Q: What does r2SCAN give for CaNi4Cu (No. 216)?
A: The Im ε_inter at ħω = 0.5 eV is 97, the Im ε_inter at ħω = 0.75 eV is 60, the Im ε_inter at ħω = 1 eV is 44, the Im ε_inter at ħω = 1.25 eV is 32, the Im ε_inter at ħω = 1.5 eV is 26 and the Im ε_inter at ħω = 2 eV is 20.

Task: estimate the r2SCAN result for CaSc3Cu8 (No. 156).
Answer: Im ε_inter at ħω = 0.5 eV 108, Im ε_inter at ħω = 0.75 eV 56, Im ε_inter at ħω = 1 eV 33, Im ε_inter at ħω = 1.25 eV 28, Im ε_inter at ħω = 1.5 eV 20 and Im ε_inter at ħω = 2 eV 12

Task: estimate the r2SCAN result for AgAu2Sn8 (No. 12).
Answer: Im ε_inter at ħω = 3 eV 11 and Im ε_inter at ħω = 5 eV 3.1

Task: estimate the r2SCAN result for CaNiPN (No. 129).
Answer: Im ε_inter at ħω = 3 eV 6.7 and Im ε_inter at ħω = 5 eV 5.3

Task: estimate the r2SCAN result for Sr2Ag5Ga3 (No. 115).
Answer: Im ε_inter at ħω = 3 eV 5.6 and Im ε_inter at ħω = 5 eV 4.8

Task: estimate the r2SCAN result for HfPo (No. 194).
Answer: Im ε_inter at ħω = 3 eV 14 and Im ε_inter at ħω = 5 eV 8.6

Task: estimate the r2SCAN+rVV10 result for Cs4Hg3Br10 (No. 139).
Answer: Im ε_inter at ħω = 3 eV 1.8 and Im ε_inter at ħω = 5 eV 1.4

Task: estimate the r2SCAN result for Li2AgIn8 (No. 123).
Answer: Im ε_inter at ħω = 0.5 eV 129, Im ε_inter at ħω = 0.75 eV 71, Im ε_inter at ħω = 1 eV 57, Im ε_inter at ħω = 1.25 eV 48, Im ε_inter at ħω = 1.5 eV 36 and Im ε_inter at ħω = 2 eV 17